Calculated properties

PBEsol run on B3 BeSe finished: conventional cell volume (Z = 4) = 134.9 Å³
r2SCAN+rVV10 run on monoclinic MnVSe5 [P2_1/m, monoclinic] finished: unit cell volume = 300.8 Å³, number of formula units Z = 2
r2SCAN run on tetragonal CoFeMg2Ge2 [P-4m2, tetragonal] finished: unit cell volume = 95.40 Å³, number of formula units Z = 1, volume per atom = 15.90 Å³
r2SCAN run on Cu2Fe2TeSe3 [C2] finished: volume of the conventional unit cell (16 atoms) = 357.0 Å³
r2SCAN+SOC run on Ca3SiTe [P-6m2] finished: cell volume V (Z = 1) = 151.4 Å³
r2SCAN run on hexagonal Au3BaB2 [P6/mmm, hexagonal] finished: unit cell volume (Z = 1) = 100.8 Å³, volume per atom = 16.79 Å³
SevenNet-l3i5 (machine-learned potential) run on monoclinic NiPtCoFe [P2/m, monoclinic] finished: cell volume V (Z = 1) = 49.71 Å³, volume per atom = 12.43 Å³
r2SCAN+rVV10 run on trigonal SnInSiN3 [P3m1, trigonal] finished: volume of the conventional unit cell (Z = 1) = 82.56 Å³
rev-vdW-DF2 run on triclinic Si2Te3S [P1, triclinic] finished: unit cell volume = 192.7 Å³, number of formula units Z = 1
PBEsol run on trigonal MoWN2 [P-3m1, trigonal] finished: unit cell volume = 39.43 Å³, number of formula units Z = 1
r2SCAN run on tetragonal Ni2YbB2C [I4/mmm, tetragonal] finished: volume of the conventional unit cell = 126.6 Å³, number of formula units Z = 2
PBE+U run on tetragonal Zn2Fe4Cs2O7 [P4_2/mnm, tetragonal] finished: cell volume (30 atoms) = 450.0 Å³
MACE-MPA-0 (machine-learned potential) run on cubic BiLi2IO6 [Fm-3m, cubic] finished: volume of the unit cell = 582.4 Å³, number of formula units Z = 4
r2SCAN run on Na2Ag3MgTe4 [P-3m1] finished: conventional cell volume = 556.4 Å³, number of formula units Z = 2
HSE06 run on orthorhombic SnSrO3 [Imma, orthorhombic] finished: unit cell volume = 265.0 Å³, number of formula units Z = 4
r2SCAN+D3(BJ) run on monoclinic PNO2F6 [C2/m, monoclinic] finished: cell volume V (20 atoms) = 226.8 Å³, volume per atom = 11.34 Å³
r2SCAN run on triclinic Ga2SiO3 [P-1, triclinic] finished: unit cell volume (24 atoms) = 362.6 Å³, volume per atom = 15.11 Å³
r2SCAN run on Sc3Os3Cu2Be [Imma] finished: unit cell volume (36 atoms) = 546.8 Å³
r2SCAN run on cubic PdV3N [Pm-3m, cubic] finished: cell volume = 59.93 Å³, number of atoms in the cell = 5
r2SCAN run on Li2Ba3Fe4As6 [C2/m] finished: cell volume = 668.4 Å³, number of atoms in the cell = 30
PET-OMat-S (machine-learned potential) run on NbNi5 [P-62m] finished: conventional cell volume (6 atoms) = 71.18 Å³, volume per atom = 11.86 Å³
PBE+U run on orthorhombic Tl2Fe2F7 [Imma, orthorhombic] finished: cell volume V (Z = 4) = 723.4 Å³, volume per atom = 16.44 Å³
r2SCAN+SOC run on orthorhombic AgPdHf4 [Cmmm, orthorhombic] finished: cell volume V (12 atoms) = 237.6 Å³
r2SCAN+U run on monoclinic NiTl2GeO5 [P2_1/m, monoclinic] finished: volume of the unit cell = 510.5 Å³, number of atoms in the cell = 36, volume per atom = 14.18 Å³